DFT results

formula  symmetry  theory  result
Ba2RuIrGe2  P-4m2  r2SCAN+rVV10  product of resistivity and electron mean free path along the least favourable axis 27.5 ×10⁻¹⁶ Ω m²
PtCu4Ag  P-1  r2SCAN meta-GGA  product of resistivity and electron mean free path along the least favourable axis 10.9 ×10⁻¹⁶ Ω m²
CaGa2Al4  P42/mnm  r2SCAN meta-GGA  product of resistivity and electron mean free path along the least favourable axis 23.2 ×10⁻¹⁶ Ω m²
Ti2RuPd  P4/mmm  r2SCAN meta-GGA  product of resistivity and electron mean free path along the least favourable axis 8.98 ×10⁻¹⁶ Ω m²
Ru6Al5As  Immm  r2SCAN meta-GGA  product of resistivity and electron mean free path along the least favourable axis 11.3 ×10⁻¹⁶ Ω m²
Fe3Rh4Zn  Pmmm  r2SCAN meta-GGA  product of resistivity and electron mean free path along the least favourable axis 25.6 ×10⁻¹⁶ Ω m²; spin polarisation of the current 75 %
BaPd3Ge  Imma  r2SCAN meta-GGA  product of resistivity and electron mean free path along the least favourable axis 23.9 ×10⁻¹⁶ Ω m²
RbHg2F8  C2/m  r2SCAN+rVV10  product of resistivity and electron mean free path along the least favourable axis 447 ×10⁻¹⁶ Ω m²; spin polarisation of the current 100 %
Sr2Ag5Al3  Ibam  r2SCAN meta-GGA  product of resistivity and electron mean free path along the least favourable axis 34.3 ×10⁻¹⁶ Ω m²
Sr2Au3Ga4Bi  P-4m2  r2SCAN meta-GGA  product of resistivity and electron mean free path along the least favourable axis 46.2 ×10⁻¹⁶ Ω m²
YbAsS  Pnma  r2SCAN meta-GGA  product of resistivity and electron mean free path along the least favourable axis 432 ×10⁻¹⁶ Ω m²
Sr2CaPd4Sb3  P-4m2  r2SCAN meta-GGA  product of resistivity and electron mean free path along the least favourable axis 36.6 ×10⁻¹⁶ Ω m²
BaIr4Si4  I4/m  r2SCAN meta-GGA  product of resistivity and electron mean free path along the least favourable axis 51.8 ×10⁻¹⁶ Ω m²
Ba3Cu2Al7  R-3m  r2SCAN meta-GGA  product of resistivity and electron mean free path along the least favourable axis 17.7 ×10⁻¹⁶ Ω m²
Zr2Fe3Ni4  C2/m  r2SCAN meta-GGA  product of resistivity and electron mean free path along the least favourable axis 18.1 ×10⁻¹⁶ Ω m²; spin polarisation of the current 41 %
Ni2IrS4  Imma  r2SCAN meta-GGA  product of resistivity and electron mean free path along the least favourable axis 30.7 ×10⁻¹⁶ Ω m²; spin polarisation of the current -60 %
Ti4Pd3Zn2  P-3m1  r2SCAN meta-GGA  product of resistivity and electron mean free path along the least favourable axis 26.0 ×10⁻¹⁶ Ω m²; spin polarisation of the current -28 %
LaFe4Zn8  I4/mmm  r2SCAN meta-GGA  product of resistivity and electron mean free path along the least favourable axis 24.7 ×10⁻¹⁶ Ω m²
LaPdGa11  C2/m  r2SCAN meta-GGA  product of resistivity and electron mean free path along the least favourable axis 15.6 ×10⁻¹⁶ Ω m²
TaMoSe4  P-6m2  r2SCAN+rVV10  product of resistivity and electron mean free path along the least favourable axis 539 ×10⁻¹⁶ Ω m²; spin polarisation of the current -7 %
Sc3Cu2Zn4  C2/m  r2SCAN meta-GGA  product of resistivity and electron mean free path along the least favourable axis 22.2 ×10⁻¹⁶ Ω m²
V2WCr3  Cmmm  r2SCAN meta-GGA  product of resistivity and electron mean free path along the least favourable axis 8.83 ×10⁻¹⁶ Ω m²; spin polarisation of the current -29 %
TiTa3Ir4  P4/mmm  r2SCAN meta-GGA  product of resistivity and electron mean free path along the least favourable axis 14.4 ×10⁻¹⁶ Ω m²
La2NiPd  Amm2  r2SCAN meta-GGA  product of resistivity and electron mean free path along the least favourable axis 17.5 ×10⁻¹⁶ Ω m²
AgNb2Te4  Pm  r2SCAN+rVV10  product of resistivity and electron mean free path along the least favourable axis 92.7 ×10⁻¹⁶ Ω m²
Ba3Pd7Cu2  R-3m  r2SCAN meta-GGA  product of resistivity and electron mean free path along the least favourable axis 72.5 ×10⁻¹⁶ Ω m²
ZnGaSn  I4mm  r2SCAN meta-GGA  product of resistivity and electron mean free path along the least favourable axis 9.53 ×10⁻¹⁶ Ω m²
SmPdAs  P63mc  r2SCAN meta-GGA  product of resistivity and electron mean free path along the least favourable axis 125 ×10⁻¹⁶ Ω m²
Ba3Au2Sn2  C2/m  r2SCAN meta-GGA  product of resistivity and electron mean free path along the least favourable axis 113 ×10⁻¹⁶ Ω m²
La2Rh3PdSi4  P-4m2  r2SCAN meta-GGA  product of resistivity and electron mean free path along the least favourable axis 31.2 ×10⁻¹⁶ Ω m²
SrMgIr2Si  P4/nmm  r2SCAN meta-GGA  product of resistivity and electron mean free path along the least favourable axis 43.4 ×10⁻¹⁶ Ω m²
Sr5Al6  P-6m2  r2SCAN meta-GGA  product of resistivity and electron mean free path along the least favourable axis 33.6 ×10⁻¹⁶ Ω m²